tetragonal Sr₂Sb [I4/mmm]; r²SCAN+rVV10; net magnetic moment per f.u.: 0.00 μB
Ti2Ni-type Hf₂Co; r2SCAN meta-GGA; magnetic moment: 0.00 μB per formula unit
triclinic PtIn₂GeS₅ [P1̄]; r²SCAN+rVV10; total magnetic moment: 0.00 μB/formula unit
orthorhombic Li₂SnF₄ [Immm]; r²SCAN+rVV10; total magnetic moment: 0.00 μB/formula unit
orthorhombic Sc₂RuB₆ [Pmma]; GGA-PBE; net magnetisation: 0.00 μB per formula unit
Nb10NiSi5 [I422]; r2SCAN meta-GGA; magnetic moment: 0.00 μB per formula unit
K3TlS2 [Pn-3m]; r2SCAN meta-GGA; magnetic moment: 0.00 μB per formula unit
monoclinic AgAuF₈ [C2/m]; GGA-PBE; magnetic moment per formula unit: 0.00 μB